Calculated properties

Within DFT (PBEsol), Co3Fe in Pm-3m is found to have a conventional cell volume (4 atoms) of 42.26 Å³.
hexagonal Cd2Sc in P6/mmm, No. 191 was studied in DFT (r2SCAN), where its unit cell volume equals 64.72 Å³, its number of formula units Z equals 1 and its volume per atom equals 21.57 Å³.
orthorhombic PdPtSi2 in Pmn21, No. 31 was studied in DFT (r2SCAN), where its cell volume V (8 atoms) equals 119.6 Å³.
monoclinic Bi4PdRh in P2/m, No. 10 was studied in HSEsol, where its volume of the conventional unit cell (6 atoms) equals 141.1 Å³.
Within r2SCAN-L, antiperovskite AlCLa3 is found to have a unit cell volume (5 atoms) of 141.0 Å³.
tavorite-type FO4PV was studied in r2SCAN+U, where its cell volume V (Z = 4) equals 324.2 Å³.
Within r2SCANh, Li3Ta3OS2F12 in Cc is found to have a unit cell volume of 1417 Å³, a number of atoms in the cell of 84 and a volume per atom of 16.87 Å³.
Zr2InC in R3m was studied in DFT (PBEsol), where its unit cell volume (hexagonal axes) equals 214.9 Å³ and its number of formula units Z equals 3.
Within DFT (r2SCAN), Hf4TaC4N in C2/m is found to have a unit cell volume of 240.0 Å³, a number of formula units Z of 2 and a volume per atom of 12.00 Å³.
Within DFT (r2SCAN), triclinic S2SeTeTl8 in P-1, No. 2 is found to have a unit cell volume (12 atoms) of 400.8 Å³ and a volume per atom of 33.40 Å³.
nordenskiöldine (B2CaO6Sn) was studied in hybrid DFT (HSE06), where its conventional cell volume (hexagonal axes, Z = 3) equals 331.5 Å³.
monoclinic CsH6Rb5 in C2/m, No. 12 was studied in r2SCAN+rVV10, where its cell volume (Z = 2) equals 650.9 Å³.
tetragonal PdS was studied in BEEF-vdW, where its volume of the conventional unit cell (Z = 8) equals 289.9 Å³ and its volume per atom equals 18.12 Å³.
orthorhombic Ga2Se2SrTe2 in Cccm, No. 66 was studied in r2SCAN+rVV10, where its unit cell volume equals 838.6 Å³ and its number of formula units Z equals 4.
trigonal BaInSb in P3m1, No. 156 was studied in rSCAN, where its unit cell volume (3 atoms) equals 110.1 Å³.
Within DFT (PBEsol), tetragonal GeSbTe4Y in I-4m2, No. 119 is found to have a cell volume V of 437.0 Å³ and a number of formula units Z of 2.
Within PET-OMAD-S (machine-learned potential), tetragonal Au4Cu3In in I4/mmm, No. 139 is found to have a unit-cell volume of 245.4 Å³ and a number of atoms in the cell of 16.
orthorhombic CrFeLi2O4 in Pmm2, No. 25 was studied in r2SCAN+U, where its unit cell volume equals 71.28 Å³, its number of atoms in the cell equals 8 and its volume per atom equals 8.910 Å³.
tetragonal AuC4CuK2 in P4/mmm, No. 123 was studied in DFT-LDA, where its conventional cell volume equals 167.1 Å³ and its number of formula units Z equals 1.
trigonal AlAs2N2Sb3 in P3m1, No. 156 was studied in MACE-MPA-0 (machine-learned potential), where its cell volume (Z = 1) equals 184.2 Å³.
tetragonal TeZr in P4/nmm, No. 129 was studied in r2SCAN-L (remark: doubtful: it relaxed to a cell whose proportions differ from the given one's by over 8%), where its unit cell volume equals 105.9 Å³, its number of atoms in the cell equals 4 and its volume per atom equals 26.48 Å³.
Within hybrid DFT (HSE06), rhombohedral Ag3CoSr4 in R-3m, No. 166 (remark: not the ground state) is found to have a unit cell volume (hexagonal axes, Z = 3) of 738.8 Å³ and a volume per atom of 30.78 Å³.
trigonal S4SnTi in P-3m1, No. 164 was studied in PET-OMat-S+D3(BJ) (machine-learned potential), where its unit cell volume (6 atoms) equals 123.1 Å³.
Within r2SCAN+rVV10, ZnCr2O2Cl4 in P21/c is found to have a cell volume of 330.1 Å³ and a number of formula units Z of 2.